Formula & Space group & Theory & Remark & Magnetic moment [μB/formula unit] \\
\hline
Cl3V & R-3 & LDA & - & 2.0 \\
Ba2TaNb4O9 & P4/mmm & r2SCAN & - & 0.00 \\
CoRu3TaTi3 & P4mm & HSE06 & another spin order may be lower & 1.89 \\
CuLa2LiO2Te2 & P-4m2 & r2SCAN & - & 0.00 \\
Bi2O6VZn & Cm & r²SCAN+U & - & 0.00 \\
F6Mg2NaRb & P4mm & PBE0 & - & 0.00 \\
OSSc2 & R-3m & r2SCAN & - & 0.00 \\
BiMn2O6Sc & R3 & r2SCAN & - & 7.99 \\
InNSc2 & P63/mmc & r2SCAN & - & 0.00 \\
Pd2S12Sn & P-1 & r²SCAN+rVV10 & - & 0.00 \\
O8V3W & Pmmm & PBE & another spin order may be lower & 4.18 \\
Ba4IrO6 & R-3c & r²SCAN+rVV10 & - & 0.00 \\
CoPtO3 & Cmmm & LDA+SOC & - & 1.84 \\
Al2Fe8Si & C2/m & PBEsol & - & 10.70 \\
Nb3Sb4Te3 & Im-3m & r²SCAN+rVV10 & - & 0.00 \\
MnPS3 & C2/m & PBE0 & - & 0.00 \\
Mo2O5Zn & P3m1 & r2SCAN & the magnetic order is undecided & 0.25 \\
Bi2PbS4 & R-3m & r2SCAN & - & 0.00 \\
LiMgPdSn-type CoCrFeGa & - & LDA & doubtful: the cells may be in different spin or electronic states, so their differences needn't come from the stated change & 1.76 \\
In4Ir2Y5 & Pbam & r2SCAN & - & 0.00 \\
Li2HgZn2SnS6 & P-4 & r2SCAN & - & 0.00 \\
Bi2NiO6 & P42/mnm & r2SCAN & - & 0.00 \\
C3NTa6 & R-3 & r2SCAN & - & 0.00 \\
Br3ScTb & Pbam & r²SCAN+rVV10 & 4f moments left out & 0.00 \\
BaMg2As2 & I4/mmm & r²SCAN+rVV10 & - & 0.00 \\
AsMn & Fm-3m & r2SCAN & - & 3.98 \\
Co2Pd7 & P-31m & PBEsol & another spin order may be lower & 6.47 \\
Cl4FeLi & I-4 & LDA & another spin order may be lower & 5.00 \\
Br2CLa2 & R-3m & rev-vdW-DF2 & - & 0.00 \\
AsCuS2 & Pnma & r²SCAN+rVV10 & - & 0.00 \\
TlUVO6 & P21/c & r2SCAN & - & 0.00 \\
Si2Ti3 & P4/mbm & r2SCAN & - & 0.00 \\